DFT results

Task: estimate the r2SCAN+rVV10 result for molybdenum monoarsenide (P-6m2, No. 187).
Answer: total magnetic moment per formula unit 0.00 μB

Task: estimate the r2SCAN result for CeTcPH (P4/nmm, No. 129).
Answer: magnetic moment 1.0 μB/formula unit

Q: What does r2SCAN give for Hf2Fe3Si (P63/mmc, No. 194)?
A: The magnetic moment per formula unit is 4.43 μB.

Q: What does PBE+D3 give for Na7Co2O6 (C2/c) (remark: in its own antiferromagnetic order)?
A: The magnetic moment per formula unit is 0.00 μB.